Simulation summary

[HSE06+D3] Bi2Te (space group P-3m1): volume = 33 Å³ per atom